BaCu(SO4)2 in P-1 / DFT-HSE06 / highest Cu on-site moment magnitude within atom-centered spheres 0.81 Bohr magnetons
monoclinic HfO2 in #14, pair made of Si on the Hf site and a vacant Hf site / DFT-HSE06 (remark: Si_Hf–v_Hf can rearrange into a lower defect) / pairing energy ((Si_Hf–Va_Hf)³⁻ formed from Si_Hf⁰ + Va_Hf³⁻, > 0 is attractive) 2.25 eV
Zr6AgAu in Pm-3 / DFT-r2SCAN / bulk modulus K 114 GPa
a-SiAlOxNy (Si:Al = 76:24, O:N = 87:13) / r2SCAN+rVV10 (remark: a learned potential made the glass) / density ρ 2.474 g/cm3 / E-modulus 95.220 GPa / average cation coordination number 4.009 / average bond distance 1.671 Å / energy of formation ΔEf -2.699 eV atom⁻¹
SrNi(SO4)2 in R-3 / DFT-HSE06 / calculated direct band gap 6.03 eV
Sr2TiTaO6 in #225 / DFT-r2SCAN / lowest of the three principal plasma energies 3.54 eV / ratio of the two largest principal plasma energies (smaller/larger) 1 / total solar absorptance of a smooth, flat surface 57 % / T_vis (daylight, 200 nm thick film) 63 % / −ε′/ε″ (555 nm) 0.00 / reflectance (555 nm) 4 %
F-43m SiC(110) on I-42d AgGaTe2(110) / r2SCAN+rVV10 / work per unit area to separate the interface into two free surfaces 1.20 J m⁻² / minimum distance across the interface d_min 2.03 Å / interface dipole Δ 0.39 eV
AgHfO(PO4) in #15, (1 1 0) face, outermost layer Ag (out of AgP), subsurface O, P (out of AgP) and O, from the bulk band edges / DFT-r2SCAN / surface electron affinity 2.94 eV
C2H4N4O in P21/c / r2SCAN+rVV10 / electron occupation of the 2p subshell per carbon atom 2.4 / VBM-referenced center of mass of the occupied C 2p partial DOS -5.65 eV / electron occupation of the 1s subshell per hydrogen atom 0.6 / VBM-referenced center of mass of the occupied H 1s partial DOS -6.06 eV / electron occupation of the 2p subshell per oxygen atom 4.7 / VBM-referenced center of mass of the occupied O 2p partial DOS -2.54 eV
FeTiN2 in #160 / DFT-r2SCAN / largest local moment 3.50 Bohr magnetons / saturation magnetisation μ_0M_s 0.00 T / magnitude of the spin polarisation P at the Fermi energy 0.00 % / min(E_non-FM) − EFM -17 meV per magnetic atom
Re2TcO7 in #119 / DFT-r2SCAN / largest local moment 1.50 Bohr magnetons / saturation magnetisation μ_0M_s 0.10 T / magnitude of the spin polarisation P at the Fermi energy 33 % / min(E_non-FM) − EFM -50 meV per magnetic atom
Ta2Ni3Rh3 in #47 / DFT-r2SCAN / shear modulus 126 GPa / E-modulus 327 GPa / Poisson ratio (ν) 0.29 / density ρ 13.2 g/cm3 / B 261 GPa / elastic anisotropy index Aᵁ 0.40
Ag2AuAsSe4 in #82 / r2SCAN+rVV10 / EFG tensor eigenvalue Vzz for As 0.71 ×10²¹ V/m² / (Vxx − Vyy)/Vzz at the As site 0.00 / absolute value of eQV_zz/h at the arsenic nucleus 5.33 MHz / highest pure quadrupole resonance frequency of arsenic 2.67 MHz / EFG tensor eigenvalue Vzz for Se 42.2 ×10²¹ V/m² / (Vxx − Vyy)/Vzz at the Se site 0.21
FrNa5As2 in #71 / r2SCAN+rVV10 shifted to the HSE06 gap / long-wavelength limit of the optical refractive index n∞ 2.84 / optical dielectric constant 8.08 / real refractive index (589 nm) 3.05 / birefringence in the long-wavelength limit 0.075 / birefringence Δn at 589 nm 0.708 / absorption threshold for vertical transitions at α = 1 μm⁻¹ 0.45 eV
Sc5Pd9Si7 in P-6 / DFT-r2SCAN / elastic stiffness constant C11 238 GPa / elastic stiffness constant C12 109 GPa / elastic stiffness constant C13 113 GPa / elastic stiffness constant C33 209 GPa / elastic stiffness constant C44 82.4 GPa
Sr(BF4)2 in #12 / DFT-r2SCAN / average volume of strontium atoms by Bader partitioning 16.8 Å³ / average volume of boron atoms by Bader partitioning 1.0 Å³ / average volume of fluorine atoms by Bader partitioning 13.4 Å³
Ca2Pt4Ge3P in #115 / DFT-r2SCAN / Ca-3d N(EF) per eV per Ca atom 0.32 / Pt-5d N(EF) per eV per Pt atom 0.34 / Ge-4s N(EF) per eV per Ge atom 0.068 / Ge-4p N(EF) per eV per Ge atom 0.47 / P-3p N(EF) per eV per P atom 0.23
Pd2CuGa8 in #12 / DFT-r2SCAN / calculated band gap Eg 0.00 eV
BaMgInAl2 in #44 / DFT-r2SCAN / ħω_p (intraband, unscreened) 3.83 eV / minimum unscreened plasma energy over polarizations 2.67 eV / lowest plasmon excitation energy 11.14 eV / total solar absorptance of an opaque surface 43 % / daylight transmission at 10 nm thickness 20 % / hyperbolic window width 0.00 eV
La3NiRu in Pmmn / DFT-r2SCAN / electron occupation of the 4d subshell per ruthenium atom 7.4 / band center ε_4d − EF of occupied Ru states -1.93 eV
LaSb5O12 in #166, S on the O site, site multiplicity 18, Wyckoff letter h, frac. coords 0.13 0.87 0.72 / r2SCAN with HSE06 band edges (remark: further charges may be stable) / ZPL (e⁻ capture at q = +1) 3.59 eV / reorganization energy for electron capture by the q = +1 defect 0.95 eV / average vibrational quantum for electron capture by a centre of charge +1 45 meV / Huang–Rhys factor (lower bound) for electron capture in the +1 charge state 21.0 / emission maximum assuming radiative electron capture by a center of charge +1 2.64 eV
Cd4BeSe5 in I-4 / DFT-HSE06 / heat of formation -0.77 eV atom⁻¹
Sr3La2N4 (0 0 1) surface in #12, outermost layer La, subsurface N / DFT-r2SCAN / displacement of surface lanthanum atoms away from the middle of the slab -0.06 Å
Cs2SrCaI6 in #225 / r2SCAN+rVV10 / energy spacing of the two uppermost valence bands 0.00 eV
SrMg6Zn3 in #11 / DFT-r2SCAN / electron occupation of the 3d subshell per zinc atom 10 / band center ε_3d − EF of occupied Zn states -7.48 eV
BaCaGa2Si2 in #194 / DFT-r2SCAN / average volume of barium atoms by Bader partitioning 28.5 Å³ / average volume of calcium atoms by Bader partitioning 14.4 Å³ / average volume of gallium atoms by Bader partitioning 23.3 Å³ / average volume of silicon atoms by Bader partitioning 27.2 Å³
PuHBr2 in R3m / r2SCAN+rVV10 / mean atomic volume 23.5 Å³ per atom
Cd4TeSe2S in I-42m / HSE06 + SOC / σa/τ (undoped, 900 K) 0.00061 ×10¹⁸ per Ω m s / relaxation-time-normalized electrical conductivity of the undoped crystal parallel to the c axis at 900 K 0.00063 ×10¹⁸ per Ω m s
ZnGeSe2 in #156 / DFT-r2SCAN (remark: signs depend on the cell's orientation) / second-order non-linear optical coefficient d33 -95.5 pm/V / second-order non-linear optical coefficient d31 -61.4 pm/V / second-order non-linear optical coefficient d22 58.4 pm/V
BaAgCu2F8 in #82 / r2SCAN+U / EFG tensor eigenvalue Vzz for Ag -10.5 ×10²¹ V/m² / (Vxx − Vyy)/Vzz at the Ag site 0.00 / EFG tensor eigenvalue Vzz for Ba 2.46 ×10²¹ V/m² / (Vxx − Vyy)/Vzz at the Ba site 0.00 / absolute value of eQV_zz/h at the barium nucleus 14.0 MHz / highest pure quadrupole resonance frequency of barium 7.01 MHz
HfTi2Ta in #123 / DFT-r2SCAN / interband imaginary permittivity ε″ at 3 eV 14 / interband imaginary permittivity ε″ at 5 eV 11
TiMn2Al5 in #139 / DFT-r2SCAN / fractional change in magnetic moment per fractional change in volume 1.21 / B 112 GPa